First-principles data

## AgCo (R-3m, #166)
DFT-PBEsol results
cell volume V (hexagonal axes): 82.22 Å³
number of formula units Z: 3

## ThRu3Si2 (P6/mmm)
DFT-r2SCAN results
volume of the conventional unit cell: 98.19 Å³
number of atoms in the cell: 6

## CdSeTeZn (Pmm2, #25)
DFT-PBEsol results
volume of the conventional unit cell: 111.2 Å³
number of atoms in the cell: 4

## TiMoAl (P63/mmc)
MS2 results
volume of the unit cell: 93.06 Å³
number of formula units Z: 2